{"formula": "Ag2Al2SeS3", "sg": "C2, no. 5", "xc": "DFT (r2SCAN)", "remark": "signs depend on the cell's orientation", "clamped-ion electro-optic coefficient r32 [pm/V]": 0.62, "clamped-ion electro-optic coefficient r43 [pm/V]": 0.61, "clamped-ion electro-optic coefficient r12 [pm/V]": -0.33, "clamped-ion electro-optic coefficient r52 [pm/V]": 0.49, "clamped-ion electro-optic coefficient r41 [pm/V]": 0.46, "clamped-ion electro-optic coefficient r61 [pm/V]": -0.33}
{"formula": "SnSb2Se5", "sg": "P1, no. 1", "xc": "r2SCAN and r2SCAN+rVV10", "remark": "signs depend on the cell's orientation", "clamped-ion electro-optic coefficient r23 [pm/V]": 2.87, "clamped-ion electro-optic coefficient r33 [pm/V]": 2.01, "clamped-ion electro-optic coefficient r42 [pm/V]": 2.12, "clamped-ion electro-optic coefficient r11 [pm/V]": -1.25, "clamped-ion electro-optic coefficient r21 [pm/V]": 0.09, "clamped-ion electro-optic coefficient r43 [pm/V]": 1.84}
{"formula": "rubidium hydroxide (RbOH)", "sg": "Cmc2_1, no. 36", "xc": "DFT (r2SCAN)", "remark": "signs depend on the cell's orientation", "clamped-ion electro-optic coefficient r23 [pm/V]": 0.44, "clamped-ion electro-optic coefficient r13 [pm/V]": 0.08, "clamped-ion electro-optic coefficient r42 [pm/V]": 0.44, "clamped-ion electro-optic coefficient r33 [pm/V]": 0.61, "clamped-ion electro-optic coefficient r51 [pm/V]": 0.08}
{"formula": "Lu3AlO6", "sg": "Cmc21", "xc": "DFT (r2SCAN)", "remark": "signs depend on the cell's orientation", "clamped-ion electro-optic coefficient r33 [pm/V]": 0.25, "clamped-ion electro-optic coefficient r23 [pm/V]": -0.08, "clamped-ion electro-optic coefficient r51 [pm/V]": -0.17, "clamped-ion electro-optic coefficient r13 [pm/V]": -0.17, "clamped-ion electro-optic coefficient r42 [pm/V]": -0.08}
{"formula": "Ru2AsP3", "sg": "Pm", "xc": "DFT (r2SCAN)", "remark": "signs depend on the cell's orientation", "clamped-ion electro-optic coefficient r11 [pm/V]": -0.83, "clamped-ion electro-optic coefficient r21 [pm/V]": -0.27, "clamped-ion electro-optic coefficient r33 [pm/V]": -0.27, "clamped-ion electro-optic coefficient r31 [pm/V]": -0.07, "clamped-ion electro-optic coefficient r62 [pm/V]": -0.22, "clamped-ion electro-optic coefficient r13 [pm/V]": -0.09}
{"formula": "YCu2ScO2Se2", "sg": "P4mm, no. 99", "xc": "DFT (r2SCAN)", "remark": "signs depend on the cell's orientation", "clamped-ion electro-optic coefficient r51 [pm/V]": 1.77, "clamped-ion electro-optic coefficient r13 [pm/V]": 1.54, "clamped-ion electro-optic coefficient r33 [pm/V]": 0.14}
{"formula": "YInTeS", "sg": "R3m, no. 160", "xc": "r2SCAN and r2SCAN+rVV10", "remark": "signs depend on the cell's orientation", "clamped-ion electro-optic coefficient r22 [pm/V]": -1.27, "clamped-ion electro-optic coefficient r33 [pm/V]": -1.53, "clamped-ion electro-optic coefficient r13 [pm/V]": 0.63, "clamped-ion electro-optic coefficient r51 [pm/V]": 0.55}
{"formula": "Cu2MgSiTeSe3", "sg": "Cm", "xc": "DFT (r2SCAN)", "remark": "signs depend on the cell's orientation", "clamped-ion electro-optic coefficient r51 [pm/V]": -2.45, "clamped-ion electro-optic coefficient r13 [pm/V]": -2.69, "clamped-ion electro-optic coefficient r42 [pm/V]": 1.39, "clamped-ion electro-optic coefficient r23 [pm/V]": 1.56, "clamped-ion electro-optic coefficient r53 [pm/V]": -0.75, "clamped-ion electro-optic coefficient r31 [pm/V]": -0.68}
{"formula": "zinc diphosphide (ZnP2)", "sg": "Pna2_1, no. 33", "xc": "DFT (r2SCAN)", "remark": "signs depend on the cell's orientation", "clamped-ion electro-optic coefficient r42 [pm/V]": 1.69, "clamped-ion electro-optic coefficient r23 [pm/V]": 1.73, "clamped-ion electro-optic coefficient r33 [pm/V]": 1.31, "clamped-ion electro-optic coefficient r13 [pm/V]": -1.06, "clamped-ion electro-optic coefficient r51 [pm/V]": -0.97}
{"formula": "NaSiBO4", "sg": "P6_3, no. 173", "xc": "DFT (r2SCAN)", "remark": "signs depend on the cell's orientation", "clamped-ion electro-optic coefficient r13 [pm/V]": 0.05, "clamped-ion electro-optic coefficient r51 [pm/V]": 0.05, "clamped-ion electro-optic coefficient r41 [pm/V]": 0.00, "clamped-ion electro-optic coefficient r33 [pm/V]": -0.05}
{"formula": "junitoite (CaZn2Si2O7·H2O)", "xc": "DFT (r2SCAN)", "remark": "signs depend on the cell's orientation", "clamped-ion electro-optic coefficient r13 [pm/V]": -0.22, "clamped-ion electro-optic coefficient r42 [pm/V]": 0.14, "clamped-ion electro-optic coefficient r33 [pm/V]": 0.08, "clamped-ion electro-optic coefficient r23 [pm/V]": 0.14, "clamped-ion electro-optic coefficient r51 [pm/V]": -0.21}
{"formula": "CaSiTeO6", "sg": "P312, no. 149", "xc": "DFT (r2SCAN)", "remark": "signs depend on the cell's orientation", "clamped-ion electro-optic coefficient r22 [pm/V]": 1.08, "clamped-ion electro-optic coefficient r41 [pm/V]": 0.00}
{"formula": "MgCdSn2P4", "sg": "I-4, no. 82", "xc": "r2SCAN and r2SCAN+rVV10", "remark": "signs depend on the cell's orientation", "clamped-ion electro-optic coefficient r63 [pm/V]": -3.74, "clamped-ion electro-optic coefficient r41 [pm/V]": -3.60, "clamped-ion electro-optic coefficient r13 [pm/V]": -0.06, "clamped-ion electro-optic coefficient r51 [pm/V]": -0.05}
{"formula": "MgZnTe2", "sg": "P3m1", "xc": "r2SCAN and r2SCAN+rVV10", "remark": "signs depend on the cell's orientation", "clamped-ion electro-optic coefficient r33 [pm/V]": -2.66, "clamped-ion electro-optic coefficient r22 [pm/V]": 1.75, "clamped-ion electro-optic coefficient r13 [pm/V]": 1.19, "clamped-ion electro-optic coefficient r51 [pm/V]": 1.23}
{"formula": "Ag5BiF8", "sg": "I-4m2, no. 119", "xc": "DFT (r2SCAN)", "remark": "signs depend on the cell's orientation", "clamped-ion electro-optic coefficient r51 [pm/V]": 0.53, "clamped-ion electro-optic coefficient r13 [pm/V]": 0.56}
{"formula": "tetragonal lead titanate", "xc": "DFT (r2SCAN)", "remark": "signs depend on the cell's orientation", "clamped-ion electro-optic coefficient r51 [pm/V]": 2.21, "clamped-ion electro-optic coefficient r13 [pm/V]": 2.09, "clamped-ion electro-optic coefficient r33 [pm/V]": -0.30}